Simulation summary

Tl4Y3PuSe8 (space group #166) was studied in r2SCAN+rVV10, where its sizes of spin moments (with spin-orbit coupling, Pu) equals 4.63 μB.
delafossite YbAgO2 (T = 300 K) was studied in DFT (r2SCAN), where its lattice thermal conductivity equals 14 W/(m K), its isotopically pure lattice thermal conductivity equals 15 W/(m K), its lattice thermal conductivity in 100 nm grains equals 8.2 W/(m K), its lattice thermal diffusivity equals 6.6 mm²/s, its isochoric heat capacity equals 2.20 MJ/(m³ K) and its heat capacity weighted anharmonic linewidth percent of frequency equals 2.1.
Within WC, 4H-ZnS (space group P63mc) (+1.6% uniaxial strain along [0001], other dimensions held) is found to have an energy relative to the unstrained cell of 2.331 meV/atom and a uniaxial stress, positive in tension of 2.259 GPa.
C10H12Cu2N10O2 (space group #14) was studied in r2SCAN+rVV10 shifted to the HSE06 gap, where its refractive index at long wavelengths equals 1.74, its electronic permittivity equals 3.04, its refractive index at 589 nm equals 1.78, its birefringence at long wavelengths equals 0.323, its birefringence at 589 nm equals 0.352 and its Abbe number equals 25.
Tl2Cu(CO3)2 (space group P21/c) was studied in r2SCAN+U, where its sizes of spin moments (with spin-orbit coupling, Cu) equals 0.69 μB.
Within r2SCAN+U shifted to the HSE06 gap, La2NiGaO6 (space group #12) is found to have a calculated onset above band gap of 0.59 eV, an onset of direct absorption at 10 per μm of 2.21 eV, a direct absorption at 589 nm of 0.00 per μm and an efficiency of an ideal solar cell 0.5 μm thick by direct absorption of 13.2 %.
Within DFT (r2SCAN), CaMgNi2Ge2 (space group #164) is found to have a reflectance (450 nm) of 34 %, a reflectance (550 nm) of 47 %, a reflectance (633 nm) of 56 % and a reflectance (650 nm) of 57 %.
Within r2SCAN+rVV10, cubic Fe(111) on a 1T-PdTe2(0001) substrate is found to have a work of separation of 2.84 J/m², a shortest distance across of 2.63 Å and a contact potential of -1.02 eV.